{"formula": "KNiIO₆", "sg": "P312", "case": "mobile electrons", "xc": "r²SCAN + SOC", "remark": "The electrons are so heavy that they may hop rather than move in bands, which the calculation assumes", "maximum PF/τ at 300 K [×10¹⁰ W/(m K² s)]": 15, "maximum PF/τ at 600 K [×10¹⁰ W/(m K² s)]": 19, "maximum PF/τ at 900 K [×10¹⁰ W/(m K² s)]": 19}
{"formula": "Ba3Ta2S8", "sg": "P2/m", "case": "holes", "xc": "HSE06 + SOC", "maximum PF/τ at 300 K [×10¹⁰ W/(m K² s)]": 3.8, "maximum PF/τ at 600 K [×10¹⁰ W/(m K² s)]": 7.6, "maximum PF/τ at 900 K [×10¹⁰ W/(m K² s)]": 12}
{"formula": "Lu3ScO6", "sg": "R-3", "case": "electrons", "xc": "r²SCAN + SOC", "maximum PF/τ at 300 K [×10¹⁰ W/(m K² s)]": 2.8, "maximum PF/τ at 600 K [×10¹⁰ W/(m K² s)]": 7.1, "maximum PF/τ at 900 K [×10¹⁰ W/(m K² s)]": 11}
{"formula": "Sr₃Cu₂Sc₂O₅S₂", "sg": "I4/mmm", "case": "mobile electrons", "xc": "r²SCAN + SOC", "(PF/τ)_max (600 K, abs(S) ≥ 100 μV/K) [×10¹⁰ W/(m K² s)]": 6.3, "(PF/τ)_max (900 K, abs(S) ≥ 100 μV/K) [×10¹⁰ W/(m K² s)]": 12}